Compound & Space group & Theory & Unit-cell volume (hexagonal axes, Z = 3) [Å³] \\
\hline
LaThN2 & R-3m & PBE & 215.8 \\